When Ba<sub>3</sub>Er<sub>2</sub>Cu<sub>2</sub>PtO<sub>10</sub> [C2/m, no. 12] (absolute temperature 300 K) is calculated with DFT (r2SCAN), the lattice thermal conductivity (κ<sub>l</sub>) along [100] is 3.8 W m-1 K-1, the b-axis lattice thermal conductivity is 4.2 W m-1 K-1 and the lattice thermal conductivity along the c axis is 3.9 W m-1 K-1.